{"formula": "GeS₂", "sg": "P4₂/nmc", "case": "substitutional chlorine impurity at the sulfur site", "xc": "r2SCAN+rVV10 with HSE06 band edges", "transition level above valence band (+1/0) [eV]": 1.33, "transition level below conduction band (+1/0) [eV]": 0.93, "transition level above valence band (0/-1) [eV]": 1.62, "transition level below conduction band (0/-1) [eV]": 0.64}
{"formula": "SrCuScS3", "sg": "Cmcm", "case": "Dy on Sr's site", "xc": "HSE06", "remark": "4f levels left out", "transition level above valence band (+1/0) [eV]": 1.85, "transition level below conduction band (+1/0) [eV]": 0.04}
{"formula": "InO₄V-III", "case": "interstitial oxygen", "xc": "HSE06", "remark": "further charges may be stable", "transition level above valence band (+1/0) [eV]": 1.74, "transition level below conduction band (+1/0) [eV]": 2.97, "transition level above valence band (0/-2) [eV]": 3.52, "transition level below conduction band (0/-2) [eV]": 1.19}
{"formula": "As₃GeInZn", "sg": "Cm", "case": "substitutional lithium impurity at the zinc site", "xc": "r2SCAN+rVV10 with HSE06 band edges", "transition level above valence band (0/-1) [eV]": 0.05, "transition level below conduction band (0/-1) [eV]": 0.26}
{"formula": "MgGa2GeN4", "sg": "I-42m", "case": "Al on Ge's site", "xc": "HSE06", "remark": "further charges may be stable", "transition level above valence band (0/-1) [eV]": 0.54, "transition level below conduction band (0/-1) [eV]": 2.88}
{"formula": "In₂MoO₁₀Te₂", "sg": "P2₁/c", "case": "substitutional tin impurity at the indium site, site 4e at 0.18 0.74 0.13", "xc": "DD-RSH-CAM", "transition level above valence band (+1/0) [eV]": 3.52, "transition level below conduction band (+1/0) [eV]": 1.27, "transition level above valence band (0/-1) [eV]": 4.44, "transition level below conduction band (0/-1) [eV]": 0.35}
{"formula": "SrThBr6", "sg": "Pmma", "case": "Br vacancy, site 2f at 0.25 0.5 0.05", "xc": "DD-RSH-CAM", "remark": "further charges may be stable", "transition level above valence band (+1/0) [eV]": 4.32, "transition level below conduction band (+1/0) [eV]": 0.52}
{"formula": "baddeleyite-type HfO₂", "case": "substitutional yttrium impurity at the hafnium site next to a missing oxygen atom", "xc": "HSE06", "remark": "at or just beyond a band edge in HSE06", "transition level above valence band (-2/-3) [eV]": 5.80, "transition level below conduction band (-2/-3) [eV]": -0.11}
{"formula": "Li₈N₂Te", "sg": "I4₁md", "case": "substitutional vanadium impurity at the lithium site, site 8b at 0 0.15 0.18", "xc": "DD-RSH-CAM", "transition level above valence band (+4/+3) [eV]": 0.33, "transition level below conduction band (+4/+3) [eV]": 3.66, "transition level above valence band (+3/+2) [eV]": 0.94, "transition level below conduction band (+3/+2) [eV]": 3.04, "transition level above valence band (+2/+1) [eV]": 2.26, "transition level below conduction band (+2/+1) [eV]": 1.72}
{"formula": "Ge5Si11", "sg": "Cm", "case": "Ge vacancy, site 2a at 0.87 0 0.06", "xc": "HSE06", "transition level above valence band (0/-1) [eV]": 0.58, "transition level below conduction band (0/-1) [eV]": 0.47, "transition level above valence band (-1/-2) [eV]": 0.92, "transition level below conduction band (-1/-2) [eV]": 0.13}
{"formula": "NaAlSiO4", "sg": "Pca21", "case": "Al on Na's site, site 4a at 0.02 0.05 0", "xc": "r2SCAN with HSE06 band edges", "remark": "further charges may be stable", "transition level above valence band (+2/+1) [eV]": 4.37, "transition level below conduction band (+2/+1) [eV]": 2.15, "transition level above valence band (+1/0) [eV]": 4.70, "transition level below conduction band (+1/0) [eV]": 1.82}
{"formula": "melt-quenched amorphous Ga₂O₃", "case": "substitutional fluorine impurity at the oxygen site, mean over sites", "xc": "r2SCAN", "remark": "the same calculation in HSE06 failed its lab check; a learned potential made the glass", "transition level above valence band (+1/-1) [eV]": 3.12}
{"formula": "melt-quenched amorphous LaAlO₃", "case": "substitutional antimony impurity at the aluminum site, mean over sites", "xc": "HSE06", "remark": "this method failed its lab check; a learned potential made the glass", "transition level above valence band (+2/0) [eV]": 2.40, "transition level below conduction band (+2/0) [eV]": 2.87}
{"formula": "chalcopyrite GaAs₀.₅P₀.₅", "case": "substitutional chromium impurity at the gallium site", "xc": "HSE06", "transition level above valence band (+1/0) [eV]": 0.20, "transition level below conduction band (+1/0) [eV]": 1.85, "transition level above valence band (0/-1) [eV]": 0.88, "transition level below conduction band (0/-1) [eV]": 1.18, "transition level above valence band (-1/-2) [eV]": 1.85, "transition level below conduction band (-1/-2) [eV]": 0.20}
{"formula": "cristobalite-type BO₄P", "sg": "I4̄", "case": "missing oxygen atom", "xc": "DD-RSH-CAM", "transition level above valence band (+2/+1) [eV]": 4.10, "transition level below conduction band (+2/+1) [eV]": 8.32, "transition level above valence band (+1/0) [eV]": 4.76, "transition level below conduction band (+1/0) [eV]": 7.66}
{"formula": "O₄ScV", "sg": "Cmcm", "case": "interstitial oxygen", "xc": "HSE06", "transition level above valence band (+2/+1) [eV]": 0.39, "transition level below conduction band (+2/+1) [eV]": 4.24, "transition level above valence band (+1/0) [eV]": 1.92, "transition level below conduction band (+1/0) [eV]": 2.71, "transition level above valence band (0/-2) [eV]": 3.11, "transition level below conduction band (0/-2) [eV]": 1.52}
{"formula": "WO3", "sg": "P21/c", "case": "interstitial Cu", "xc": "HSE06", "remark": "further charges may be stable", "transition level above valence band (+2/+1) [eV]": 2.08, "transition level below conduction band (+2/+1) [eV]": 1.00}
{"formula": "Ca5ZnO6", "sg": "C2/m", "case": "Li on Zn's site", "xc": "DD-RSH-CAM", "remark": "further charges may be stable", "transition level above valence band (+1/0) [eV]": 1.12, "transition level below conduction band (+1/0) [eV]": 5.45, "transition level above valence band (0/-1) [eV]": 1.63, "transition level below conduction band (0/-1) [eV]": 4.94}
{"formula": "spinel ZnGa2O4", "sg": "Fd-3m", "case": "interstitial O", "xc": "r2SCAN with HSE06 band edges", "transition level above valence band (+1/0) [eV]": 1.35, "transition level below conduction band (+1/0) [eV]": 3.05, "transition level above valence band (0/-1) [eV]": 4.00, "transition level below conduction band (0/-1) [eV]": 0.40, "transition level above valence band (-1/-2) [eV]": 4.34}
{"formula": "zinc-blende GeSi", "sg": "F-43m", "case": "Mg on Ge's site", "xc": "r2SCAN with HSE06 band edges", "transition level above valence band (0/-1) [eV]": 0.39, "transition level below conduction band (0/-1) [eV]": 0.71, "transition level above valence band (-1/-2) [eV]": 0.81, "transition level below conduction band (-1/-2) [eV]": 0.28}
{"formula": "SbSe2", "sg": "C2/m", "case": "F on Se's site, site 4i at 0.35 0 0.4", "xc": "r2SCAN+rVV10 with HSE06 band edges", "transition level above valence band (+1/-1) [eV]": 1.06, "transition level below conduction band (+1/-1) [eV]": 0.15}
{"formula": "bismoclite (BiClO)", "case": "oxygen-on-chlorine antisite", "xc": "DD-RSH-CAM", "transition level above valence band (0/-1) [eV]": 1.71, "transition level below conduction band (0/-1) [eV]": 2.35}
{"formula": "O₁₂TeY₆", "sg": "R3̄", "case": "substitutional nitrogen impurity at the oxygen site, site 18f at 0.04 0.18 0.89", "xc": "HSE06", "transition level above valence band (+1/0) [eV]": 1.04, "transition level below conduction band (+1/0) [eV]": 3.71, "transition level above valence band (0/-1) [eV]": 2.01, "transition level below conduction band (0/-1) [eV]": 2.74}
{"formula": "R-Nb₂O₅", "sg": "C2/m", "case": "substitutional fluorine impurity at the oxygen site, site 4i at 0.15 0 0.51", "xc": "HSE06", "remark": "further charges may be stable", "transition level above valence band (+1/0) [eV]": 3.32, "transition level below conduction band (+1/0) [eV]": 0.49}
{"formula": "O₉Se₂V₂", "sg": "P2₁/c", "case": "substitutional silicon impurity at the vanadium site, site 4e at 0.04 0.17 0.43", "xc": "r2SCAN+rVV10 with HSE06 band edges", "remark": "further charges may be stable", "transition level above valence band (+1/-1) [eV]": 1.29, "transition level below conduction band (+1/-1) [eV]": 2.01}
{"formula": "AlCuMg₂Se₄", "sg": "I4̄2m", "case": "substitutional lithium impurity at the magnesium site", "xc": "r2SCAN with HSE06 band edges", "transition level above valence band (0/-1) [eV]": 0.89, "transition level below conduction band (0/-1) [eV]": 1.82}
{"formula": "GeO₈Zr₃", "sg": "I4̄2m", "case": "substitutional aluminum impurity at the zirconium site, site 4d at 0 0.5 0.25", "xc": "r2SCAN with HSE06 band edges", "remark": "further charges may be stable", "transition level above valence band (+2/-1) [eV]": 0.95, "transition level below conduction band (+2/-1) [eV]": 4.78}
{"formula": "alpha-Al₂O₃", "case": "substitutional carbon impurity at the aluminum site next to a substitutional zirconium impurity at the aluminum site", "xc": "PBE0", "remark": "C_Al–Zr_Al(-2) has rearranged away from the named sites; the host may rearrange around C_Al–Zr_Al(-2); C_Al–Zr_Al(-3) has rearranged away from the named sites; the host may rearrange around C_Al–Zr_Al(-3)", "transition level above valence band (-2/-3) [eV]": 6.28}
{"formula": "BrO₄Y₃", "sg": "Cmcm", "case": "substitutional magnesium impurity at the yttrium site, site 4c at 0 0.38 0.25", "xc": "HSE06", "remark": "further charges may be stable", "transition level above valence band (0/-1) [eV]": 1.18, "transition level below conduction band (0/-1) [eV]": 4.59}
{"formula": "AlBeLa₃S₇", "sg": "P6₃", "case": "lanthanum-on-aluminum antisite", "xc": "r2SCAN with HSE06 band edges", "transition level above valence band (0/-2) [eV]": 2.65, "transition level below conduction band (0/-2) [eV]": 0.35}
{"formula": "O₈Pb₂Ti₃", "sg": "C2/m", "case": "lead-on-titanium antisite, site 4h at 0 0.26 0.5", "xc": "HSE06", "transition level above valence band (0/-2) [eV]": 1.34, "transition level below conduction band (0/-2) [eV]": 1.48}
{"formula": "Pb₃SnTe₄", "sg": "P4/mmm", "case": "missing tellurium atom, site 1d at 0.5 0.5 0.5", "xc": "DD-RSH-CAM", "remark": "further charges may be stable", "transition level above valence band (+2/0) [eV]": 0.25, "transition level below conduction band (+2/0) [eV]": 0.21}